{"formula": "La2Au3Zn6", "sg": "P-62m", "xc": "r2SCAN meta-GGA", "plasma frequency [eV]": 3.66, "rms Fermi velocity [×10⁵ m/s]": 4.87, "resistivity times mean free path [×10⁻¹⁶ Ω m²]": 19.2, "lowest plasma frequency [eV]": 3.11, "highest plasma frequency [eV]": 4.56, "resistivity times mean free path along best axis [×10⁻¹⁶ Ω m²]": 12.0}
{"formula": "Cu₃Au₂Zn₃", "sg": "Pmmm", "xc": "r2SCAN meta-GGA", "plasma frequency [eV]": 8.56, "rms Fermi velocity [×10⁵ m/s]": 11.9, "resistivity times mean free path [×10⁻¹⁶ Ω m²]": 8.25, "lowest plasma frequency [eV]": 8.40, "highest plasma frequency [eV]": 8.73, "resistivity times mean free path along best axis [×10⁻¹⁶ Ω m²]": 8.11}
{"formula": "HfZnAl", "sg": "P6₃/mmc", "xc": "r2SCAN meta-GGA", "plasma frequency [eV]": 4.47, "rms Fermi velocity [×10⁵ m/s]": 6.65, "resistivity times mean free path [×10⁻¹⁶ Ω m²]": 17.1, "lowest plasma frequency [eV]": 3.26, "highest plasma frequency [eV]": 6.21, "resistivity times mean free path along best axis [×10⁻¹⁶ Ω m²]": 9.95}
{"formula": "Y₆Ru₂Ag", "sg": "Immm", "xc": "r2SCAN meta-GGA", "plasma frequency [eV]": 1.52, "rms Fermi velocity [×10⁵ m/s]": 1.62, "resistivity times mean free path [×10⁻¹⁶ Ω m²]": 37.8, "lowest plasma frequency [eV]": 1.23, "highest plasma frequency [eV]": 1.74, "resistivity times mean free path along best axis [×10⁻¹⁶ Ω m²]": 30.5}
{"formula": "Mg₅Rh₄Pd", "sg": "P4/mmm", "xc": "r2SCAN meta-GGA", "plasma frequency [eV]": 5.98, "rms Fermi velocity [×10⁵ m/s]": 7.20, "resistivity times mean free path [×10⁻¹⁶ Ω m²]": 10.2, "lowest plasma frequency [eV]": 4.96, "highest plasma frequency [eV]": 6.42, "resistivity times mean free path along best axis [×10⁻¹⁶ Ω m²]": 8.57}
{"formula": "SrMg₂Ir", "sg": "Cmcm", "xc": "r2SCAN meta-GGA", "plasma frequency [eV]": 3.97, "rms Fermi velocity [×10⁵ m/s]": 5.43, "resistivity times mean free path [×10⁻¹⁶ Ω m²]": 18.6, "lowest plasma frequency [eV]": 3.56, "highest plasma frequency [eV]": 4.48, "resistivity times mean free path along best axis [×10⁻¹⁶ Ω m²]": 16.6}
{"formula": "Sr₂RhPd₃Sb₄", "sg": "P-4m2", "xc": "r2SCAN meta-GGA", "plasma frequency [eV]": 3.95, "rms Fermi velocity [×10⁵ m/s]": 5.23, "resistivity times mean free path [×10⁻¹⁶ Ω m²]": 17.7, "lowest plasma frequency [eV]": 1.56, "highest plasma frequency [eV]": 4.71, "resistivity times mean free path along best axis [×10⁻¹⁶ Ω m²]": 12.6}
{"formula": "Hf₅Ga₆", "sg": "Cmmm", "xc": "r2SCAN meta-GGA", "plasma frequency [eV]": 3.59, "rms Fermi velocity [×10⁵ m/s]": 4.43, "resistivity times mean free path [×10⁻¹⁶ Ω m²]": 18.1, "lowest plasma frequency [eV]": 2.75, "highest plasma frequency [eV]": 4.69, "resistivity times mean free path along best axis [×10⁻¹⁶ Ω m²]": 10.5}